DFT results

r2SCAN meta-GGA run on orthorhombic YZrAu6 in #25 finished: bandwidth of hyperbolic dispersion = 0.00 eV, ⟨ε_2^inter⟩ (800–2500 nm) = 40
HSE06 + spin-orbit coupling run on monoclinic Ga3AlN4 in #8, mobile holes (h⁺) finished: S at carrier concentration 1e+18 cm⁻³ and T = 300 K = 624 uV/K, S at carrier concentration 1e+19 cm⁻³ and T = 300 K = 428 uV/K, S at carrier concentration 1e+20 cm⁻³ and T = 300 K = 241 uV/K, S at carrier concentration 1e+21 cm⁻³ and T = 300 K = 89 uV/K
r2SCAN+rVV10 run on P6_3/mmc Tb(0001)/R-3m KLaO2(0001) stack finished: shortest interatomic distance across the interface = 4.36 Å, interfacial dipole shift = 1.53 eV
r2SCAN+rVV10 and r2SCAN run on vacancy-ordered double perovskite cesium hexachloroplatinate(IV) in #225 finished: electron–LO-phonon coupling constant α_e = 3.14, E_b (electron polaron) = 46 meV, e⁻ polaron eff. mass = 1.6 m_e, Fröhlich polaron coupling constant for holes = 7.43, mean polar LO phonon energy = 14 meV